DFT results

Formula; Symmetry; Theory; Result
In4Sb3Se; Cmmm, orthorhombic; MACE-MPA-0 (machine-learned potential); "Hill-averaged shear modulus GH 19.64 GPa; Hill Young's modulus EH 51.40 GPa; Poisson's ratio (Voigt–Reuss–Hill average) 0.309; longitudinal acoustic velocity (polycrystalline average) 3.238 km/s; transverse acoustic velocity vT in polycrystalline form 1.703 km/s; ΘD (elastic) 187.4 K"
ordered Zr0.25Ti0.75N; Pm-3m, cubic; DFT-r2SCAN; "first moment of the normalized zirconium partial phonon density of states 233 cm⁻¹; first moment of the normalized titanium partial phonon density of states 220 cm⁻¹; first moment of the normalized nitrogen partial phonon density of states 503 cm⁻¹"